Simulation summary

* BaGe3O4 (P-62c): DFT-PBEsol stiffness matrix element C13 21.94 GPa, stiffness matrix element C33 171.9 GPa, stiffness matrix element C44 39.71 GPa, ν (Hill average) 0.292